1. PaTlO4 (I41/a): r²SCAN unit cell volume 323.8 Å³, number of formula units Z 4
2. Pd2RuSi4 (R-3m): LDA unit cell volume (hexagonal axes, Z = 3) 314.2 Å³
3. Al2ZnPt (P-3m1): GGA-PBEsol unit cell volume (Z = 1) 69.19 Å³
4. Pt3PdIr4 (I4/mmm): GGA-PBEsol unit cell volume 231.3 Å³, number of formula units Z 2
5. Cd5ZnS4Te2 (P1): PET-MAD-S 1.6 (machine-learned potential) unit cell volume 326.0 Å³, number of formula units Z 1
6. Al5Cu3Ru2 (P4/mmm): SevenNet-l3i5 (machine-learned potential) unit cell volume (10 atoms) 133.8 Å³, volume per atom 13.38 Å³
7. AgRuLa2C (P4/mmm): GGA-PBEsol unit cell volume (Z = 1) 107.8 Å³
8. AgPt (P-6m2): r²SCAN unit cell volume 32.12 Å³, number of atoms in the cell 2
9. PbF2 (P41212): SevenNet-0 (machine-learned potential) (remark: doubtful: it relaxed to a cell whose proportions differ from the given one's by over 8%) unit cell volume 244.5 Å³, number of formula units Z 4, volume per atom 20.38 Å³
10. MgK2Te2 (Ibam): r2SCAN+rVV10 unit cell volume 738.6 Å³, number of formula units Z 4
11. HfZrCSi (P4/mmm): PET-OMat-S (machine-learned potential) unit cell volume 64.52 Å³, number of formula units Z 1, volume per atom 16.13 Å³
12. CuAu-ordered AlGaN2 (P-4m2): MACE-MPA-0 (machine-learned potential) unit cell volume (4 atoms) 44.62 Å³
13. LiBF4 (Cmcm): r2SCAN+rVV10 unit cell volume 232.3 Å³, number of formula units Z 4
14. WMoC2 (P-6m2): HSE unit cell volume 40.82 Å³, number of formula units Z 1
15. Au2Sn (Fm-3m): OFR2 unit cell volume (12 atoms) 261.2 Å³, volume per atom 21.77 Å³
16. Zn3La4 (R-3): HSE unit cell volume (hexagonal axes, 42 atoms) 1179 Å³, volume per atom 28.08 Å³